DFT results

1. monoclinic HfO<sub>2</sub> (space group P2<sub>1</sub>/c), S–Sc defect pair (S<sub>O</sub>–Sc<sub>Hf</sub>): HSE (remark: a level of S_O–Sc_Hf may be missing) (+1/+3) level relative to the valence band maximum 1.70 eV, (+1/+3) level's depth below the conduction band minimum 3.99 eV, (-1/+1) level relative to the valence band maximum 2.36 eV, (-1/+1) level's depth below the conduction band minimum 3.33 eV